orthorhombic YPoBr (space group Pmmn) was studied in r2SCAN+rVV10, where its E_above_hull equals 28 meV/atom, its crystal binding energy relative to isolated atoms equals 4.43 eV per atom, its theoretical density equals 5.80 g/cm^3 and its formation energy per atom including spin-orbit coupling equals -1.600 eV per atom.
orthorhombic KBePO4 (space group Pna2_1) was studied in r²SCAN, where its E_above_hull equals 0.0 meV/atom, its crystal binding energy relative to isolated atoms equals 5.47 eV per atom and its theoretical density equals 2.72 g/cm^3.